| Formula | Symmetry | Method | Remark | Magnetic moment per formula unit [μB] |
|---|---|---|---|---|
| Sr2IrB | Cmce | r2SCAN meta-GGA | - | 0.00 |
| NbCoGa5 | P4/mmm | r2SCAN meta-GGA | - | 0.00 |
| MnO(OH) | P21 | r2SCAN meta-GGA | - | 0.00 |
| Mg16PS15 | Fmm2 | r2SCANh | the magnetic order is undecided | 1.00 |